DFT results

r²SCAN run on YCuAl (P-62m) finished: interband imaginary permittivity ε″ at 0.5 eV = 44, interband imaginary permittivity ε″ at 0.75 eV = 36, interband imaginary permittivity ε″ at 1 eV = 29, interband imaginary permittivity ε″ at 1.25 eV = 24, interband imaginary permittivity ε″ at 1.5 eV = 25, interband imaginary permittivity ε″ at 2 eV = 18
r²SCAN run on Rh3Fe2Mg (P4/mmm, #123) finished: interband imaginary permittivity ε″ at 3 eV = 20, interband imaginary permittivity ε″ at 5 eV = 5.8
r²SCAN run on Pd7B3 (P6_3mc, #186) finished: interband imaginary permittivity ε″ at 0.5 eV = 115, interband imaginary permittivity ε″ at 0.75 eV = 75, interband imaginary permittivity ε″ at 1 eV = 48, interband imaginary permittivity ε″ at 1.25 eV = 25, interband imaginary permittivity ε″ at 1.5 eV = 19, interband imaginary permittivity ε″ at 2 eV = 15
r²SCAN run on Zn2Au4CuSr (R-3m, #166) finished: interband imaginary permittivity ε″ at 0.5 eV = 36, interband imaginary permittivity ε″ at 0.75 eV = 48, interband imaginary permittivity ε″ at 1 eV = 39, interband imaginary permittivity ε″ at 1.25 eV = 32, interband imaginary permittivity ε″ at 1.5 eV = 28, interband imaginary permittivity ε″ at 2 eV = 16
r²SCAN run on FeCrCaC2 (I-4m2, #119) finished: interband imaginary permittivity ε″ at 3 eV = 6.8, interband imaginary permittivity ε″ at 5 eV = 8.6
r²SCAN run on IrMg4 (I4/m, #87) finished: interband imaginary permittivity ε″ at 0.5 eV = 26, interband imaginary permittivity ε″ at 0.75 eV = 32, interband imaginary permittivity ε″ at 1 eV = 35, interband imaginary permittivity ε″ at 1.25 eV = 32, interband imaginary permittivity ε″ at 1.5 eV = 20, interband imaginary permittivity ε″ at 2 eV = 21
r²SCAN run on Pt4Ca5Li4 (I4/m, #87) finished: interband imaginary permittivity ε″ at 3 eV = 7.9, interband imaginary permittivity ε″ at 5 eV = 4.6
r²SCAN run on Ru5MoNb6 (Immm, #71) finished: interband imaginary permittivity ε″ at 3 eV = 28, interband imaginary permittivity ε″ at 5 eV = 19
r²SCAN run on Ga2CuSc2 (C2/m, #12) finished: interband imaginary permittivity ε″ at 3 eV = 9.7, interband imaginary permittivity ε″ at 5 eV = 11
r²SCAN run on Sr3BO5 (I4/mcm, #140) finished: interband imaginary permittivity ε″ at 3 eV = 0.02, interband imaginary permittivity ε″ at 5 eV = 0.08
r2SCAN+rVV10 run on PdSe2 (R-3m) finished: interband imaginary permittivity ε″ at 0.5 eV = 15, interband imaginary permittivity ε″ at 0.75 eV = 30, interband imaginary permittivity ε″ at 1 eV = 36, interband imaginary permittivity ε″ at 1.25 eV = 37, interband imaginary permittivity ε″ at 1.5 eV = 31, interband imaginary permittivity ε″ at 2 eV = 26
r²SCAN run on BaIn2Al2 (P4/nmm) finished: interband imaginary permittivity ε″ at 0.5 eV = 29, interband imaginary permittivity ε″ at 0.75 eV = 27, interband imaginary permittivity ε″ at 1 eV = 20, interband imaginary permittivity ε″ at 1.25 eV = 23, interband imaginary permittivity ε″ at 1.5 eV = 25, interband imaginary permittivity ε″ at 2 eV = 30
r²SCAN run on Zr2NiIr (Amm2) finished: interband imaginary permittivity ε″ at 0.5 eV = 86, interband imaginary permittivity ε″ at 0.75 eV = 52, interband imaginary permittivity ε″ at 1 eV = 37, interband imaginary permittivity ε″ at 1.25 eV = 28, interband imaginary permittivity ε″ at 1.5 eV = 28, interband imaginary permittivity ε″ at 2 eV = 21
r²SCAN run on Sn2CoY (Immm, #71) finished: interband imaginary permittivity ε″ at 0.5 eV = 47, interband imaginary permittivity ε″ at 0.75 eV = 36, interband imaginary permittivity ε″ at 1 eV = 25, interband imaginary permittivity ε″ at 1.25 eV = 19, interband imaginary permittivity ε″ at 1.5 eV = 17, interband imaginary permittivity ε″ at 2 eV = 18
r²SCAN run on Zn2AgCu (P4/mmm, #123) finished: interband imaginary permittivity ε″ at 0.5 eV = 21, interband imaginary permittivity ε″ at 0.75 eV = 35, interband imaginary permittivity ε″ at 1 eV = 15, interband imaginary permittivity ε″ at 1.25 eV = 10, interband imaginary permittivity ε″ at 1.5 eV = 4.1, interband imaginary permittivity ε″ at 2 eV = 2.2
r2SCAN+rVV10 run on Sr2Eu2P2O (I4/mmm) finished: interband imaginary permittivity ε″ at 0.5 eV = 12, interband imaginary permittivity ε″ at 0.75 eV = 6.8, interband imaginary permittivity ε″ at 1 eV = 5.9, interband imaginary permittivity ε″ at 1.25 eV = 6.3, interband imaginary permittivity ε″ at 1.5 eV = 4.2, interband imaginary permittivity ε″ at 2 eV = 2.7